With r²SCAN with HSE06 band edges, we obtain for Si on Al's site in Cu3GaAl2Se6 [C2] (site 2a at 0 0.5 0) (remark: further charges may be stable) an E(+/-) - E_VBM of 1.74 eV and an E_CBM - E(+/-) of 0.17 eV.

Calculations on Be on B's site in RbZn4(BO3)3 [P2/c] (site 2f at 0.5 0.65 0.25) with r²SCAN with HSE06 band edges (remark: further charges may be stable) yield an E(0/-) - E_VBM of 1.18 eV and an E_CBM - E(0/-) of 3.59 eV.

With HSE06, we obtain for N on O's site in La2MoO6 [I41/acd] (site 32g at 0.17 0.08 0.84) an E(3+/2+) - E_VBM of 0.66 eV, an E_CBM - E(3+/2+) of 3.34 eV, an E(2+/+) - E_VBM of 0.85 eV, an E_CBM - E(2+/+) of 3.16 eV, an E(+/-) - E_VBM of 1.73 eV and an E_CBM - E(+/-) of 2.27 eV.

Calculations on oxygen-site nitrogen (N_O) in K₄Er₃ScO₈ [R-3m] (18h site at (0.16, 0.84, 0.56)) with DD-RSH-CAM (remark: further charges may be stable; 4f levels left out) yield an E(3+/+) - E_VBM of 2.29 eV, an E_CBM - E(3+/+) of 5.02 eV, an E(+/0) - E_VBM of 2.77 eV, an E_CBM - E(+/0) of 4.53 eV, an E(0/-) - E_VBM of 3.84 eV and an E_CBM - E(0/-) of 3.47 eV.